compound & symmetry & case & theory & result \\
\hline
EuMg$_{2}$Sb$_{2}$ & P$\bar{3}$m1, no. 164 & at 600 K & r²SCAN+rVV10 & lattice contribution to the thermal conductivity 2.8 W/mK; κ$_{L}$ (isotopically pure) 2.9 W/mK; κ$_{lat}$ (grain size 100 nm) 2.1 W/mK; thermal diffusivity α (lattice only) 2.0 mm²/s; isochoric heat capacity per unit volume 1.41 MJ/(m³ K); C$_{v}$-weighted anharmonic phonon linewidth as % of frequency 2.0 \\
X2-scandium oxyorthosilicate & - & at 600 K & r2SCAN meta-GGA & a-axis lattice thermal conductivity 2.7 W/mK; lattice thermal conductivity along the b axis 2.3 W/mK; κ$_{L}$,c 2.4 W/mK \\